Simulation summary

## Lu1 Mg1 Pt2 [Fm$\bar{3}$m, cubic]
DFT-r2SCAN results
shear modulus: 26 GPa
Young's modulus: 73 GPa

## MgNiO2 [R-3m]
r²SCAN+U results
shear modulus: 121 GPa
Young's modulus: 300 GPa

## B1 Hg2 Rh6 [P$\bar{3}$m1, trigonal]
DFT-r2SCAN results
shear modulus: 64 GPa
Young's modulus: 174 GPa

## CsAlMo2O8 [P-3m1]
DFT-r2SCAN results
shear modulus: 26.3 GPa
Young's modulus: 64 GPa